Rb2PrPmSe4 (space group #10)
functional: r2SCAN+rVV10
average Bader volume of Rb: 28.6 Å3
average Bader volume of Pr: 20.9 Å3
average Bader volume of Pm: 19.6 Å3
average Bader volume of Se: 40.0 Å3

Fe3Co (space group #123)
functional: r²SCAN
average energy of a set of vacancies: 2.21 eV

La12Co5Sn (space group #71)
functional: r²SCAN
density ρ: 6.81 g/cc

La2Se2S (space group #36)
functional: r2SCAN+rVV10
energy above the ground-state hull: 80 meV/atom
cohesive energy of the solid: 5.73 eV/atom
density ρ: 5.57 g/cc

PbSiAsO6 (space group #149)
functional: r2SCAN+rVV10
volume per atom: 11.1 Å³ per atom

K3ScSb2 (space group #72)
functional: r2SCAN+rVV10
energy above the ground-state hull: 0.0 meV/atom
cohesive energy of the solid: 2.87 eV/atom
density ρ: 2.87 g/cc
formation energy per atom including spin-orbit coupling: -0.771 eV/atom

PtRhTe3 (space group #166)
functional: r2SCAN+rVV10
elastic stiffness constant C11: 123 GPa
elastic stiffness constant C12: 66.6 GPa
elastic stiffness constant C13: 40.9 GPa
elastic stiffness constant C33: 65.5 GPa
elastic stiffness constant C44: 25.2 GPa
elastic stiffness constant C14: 12.2 GPa

triclinic cerium ultraphosphate
functional: r2SCAN+U
mean Bader charge on cerium atoms: 2.42 e
mean Bader charge on phosphorus atoms: 3.88 e
mean Bader charge on oxygen atoms: -1.56 e